Calculated properties

crystal & space group & method & result \\
\hline
C8H4Cl12CuN6 & P-1 & r2SCAN+rVV10 & unit cell volume 529.2 Å³; number of atoms in the cell 31; volume per atom 17.07 Å³ \\
Ca2Ni12As7 & P-6 & DFT-r2SCAN & unit cell volume 286.2 Å³; number of formula units Z 1 \\
holmium digallide & Fd-3m & DFT-r2SCAN & unit cell volume (Z = 8) 469.4 Å³ \\
Cu2ZnGeS2Te2 & C2 & DFT-r2SCAN & unit cell volume 360.3 Å³; number of atoms in the cell 16; volume per atom 22.52 Å³ \\